PET-MAD-S 1.6+D3(BJ) (machine-learned potential) gives Ga$_4$Al$_4$TeSe$_7$ (space group P3m1, no. 156) an elastic constant C44 of 8.17 GPa and a Poisson's ratio (Hill average) of 0.249.
HSE06 + SOC gives Sr$_2$MgBiSb (space group Cmc2$_1$, no. 36) a undoped Seebeck coefficient with scattering by density of states (600 K) of -550 μV/K and a undoped Seebeck coefficient with scattering by density of states (900 K) of -393 μV/K.